DFT results

Compound & Symmetry & System & Functional & Remark & Result & observed \\
\hline
CeIrAl & Pnma & - & r2SCAN & the magnetic order is undecided & net magnetization 0.00 Bohr magnetons per atom & - \\
δ-titanium hydride & #225 & - & PBE & - & electronic density of states near the Fermi level (within about 0.2 eV) 0.587 states/eV per atom; ⟨v$_{F}$⟩ 1.890 10⁵ m/s; unscreened plasma energy averaged over polarisation directions 2.881 eV; mean ρ$_{0}$ × λ over crystal directions 10.78 10⁻¹⁶ Ω m² & - \\
LaCuO3 & R-3c & - & r2SCAN linear response, mean field & - & molecular-field Néel point from a linear-response calculation 930 K & - \\
MnSnN$_{2}$ & #12 & ε$_{biax}$ = +2.4% in the (010) plane, all other strains zero & PBE & - & largest single-site spin moment (m$_{max}$) 4.316 μ_B; ΔE vs. the undeformed cell 15.07 meV/atom; ⟨σ$_{∥}$⟩ (tension positive) 8.264 GPa & - \\
Co3Ge2 & C2/m & - & r2SCAN & - & D$_{calc}$ 8.45 g cm⁻³; decomposition energy (negative if stable) 303 meV/atom; cohesive energy 4.17 eV/atom; total DOS at the Fermi energy 0.42 per eV per atom & - \\
t-zirconium dioxide & - & - & HSE06@PBE & - & calculated lowest direct band-gap energy E$_{dir}$ 6.190 eV & ZrO2 (tetragonal, P42/nmc): smallest direct gap 5.87 eV (film, nanostructure, 5 nm layers in Al2O3 nanolaminate, Al2O3 absorption subtracted, optical transmission and reflection) \\
U$_{3}$Ir$_{4}$Ge$_{4}$ & #71 & - & r2SCAN & - & D$_{calc}$ 14.68 g cm⁻³; decomposition energy (negative if stable) 75 meV/atom; cohesive energy 6.13 eV/atom; total DOS at the Fermi energy 0.64 per eV per atom & - \\
Ru2AuAl3 & P4/mmm & - & r2SCAN & - & solar absorptivity of a planar surface 45 %; −ε′/ε″ (300 nm) 0.00; optical reflectance for 300 nm light 38 %; visible light transmission (VLT) at 10 nm film thickness 30 %; reflectance difference between polarizations at 300 nm 1 points; ω$_{p}$,mid/ω$_{p}$,max (principal values) 1 & - \\